Computed values

compound; space group; method; result
A15 niobium-germanium; #223; r2SCAN; "imaginary part of the interband dielectric function at 3 eV 21; imaginary part of the interband dielectric function at 5 eV 11"
Au3GaAl intermetallic; #59; r2SCAN; "imaginary part of the interband dielectric function at 3 eV 11; imaginary part of the interband dielectric function at 5 eV 4.5"
tantalum rhodium boride TaRhB; #63; r2SCAN; "imaginary part of the interband dielectric function at 0.5 eV 51; imaginary part of the interband dielectric function at 0.75 eV 39; imaginary part of the interband dielectric function at 1 eV 34; imaginary part of the interband dielectric function at 1.25 eV 33; imaginary part of the interband dielectric function at 1.5 eV 29; imaginary part of the interband dielectric function at 2 eV 24"
yttrium indium carbide Y2InC; #194; r2SCAN; "imaginary part of the interband dielectric function at 0.5 eV 15; imaginary part of the interband dielectric function at 0.75 eV 18; imaginary part of the interband dielectric function at 1 eV 25; imaginary part of the interband dielectric function at 1.25 eV 17; imaginary part of the interband dielectric function at 1.5 eV 16; imaginary part of the interband dielectric function at 2 eV 9.2"
HfTi4Mn5 intermetallic; #123; r2SCAN; "imaginary part of the interband dielectric function at 0.5 eV 78; imaginary part of the interband dielectric function at 0.75 eV 59; imaginary part of the interband dielectric function at 1 eV 35; imaginary part of the interband dielectric function at 1.25 eV 21; imaginary part of the interband dielectric function at 1.5 eV 15; imaginary part of the interband dielectric function at 2 eV 12"
Mg2RuZn intermetallic; #44; r2SCAN; "imaginary part of the interband dielectric function at 3 eV 15; imaginary part of the interband dielectric function at 5 eV 7.5"
strontium nickel gold phosphide Sr2NiAuP2; #187; r2SCAN; "imaginary part of the interband dielectric function at 0.5 eV 6.4; imaginary part of the interband dielectric function at 0.75 eV 17; imaginary part of the interband dielectric function at 1 eV 13; imaginary part of the interband dielectric function at 1.25 eV 11; imaginary part of the interband dielectric function at 1.5 eV 7.3; imaginary part of the interband dielectric function at 2 eV 7.9"
Ag6ZnIn; R-3; r2SCAN; "imaginary part of the interband dielectric function at 0.5 eV 58; imaginary part of the interband dielectric function at 0.75 eV 26; imaginary part of the interband dielectric function at 1 eV 15; imaginary part of the interband dielectric function at 1.25 eV 18; imaginary part of the interband dielectric function at 1.5 eV 21; imaginary part of the interband dielectric function at 2 eV 12"
Ba2Pd2In; Fdd2; r2SCAN; "imaginary part of the interband dielectric function at 3 eV 7.9; imaginary part of the interband dielectric function at 5 eV 4.6"
La2RhZn3Ga4; P-4m2; r2SCAN; "imaginary part of the interband dielectric function at 3 eV 12; imaginary part of the interband dielectric function at 5 eV 8.6"
ScHfZr4 intermetallic; #71; r2SCAN; "imaginary part of the interband dielectric function at 3 eV 24; imaginary part of the interband dielectric function at 5 eV 7.6"
gamma-molybdenum monocarbide; #187; r2SCAN; "imaginary part of the interband dielectric function at 0.5 eV 2.9; imaginary part of the interband dielectric function at 0.75 eV 5.6; imaginary part of the interband dielectric function at 1 eV 8.7; imaginary part of the interband dielectric function at 1.25 eV 11; imaginary part of the interband dielectric function at 1.5 eV 12; imaginary part of the interband dielectric function at 2 eV 16"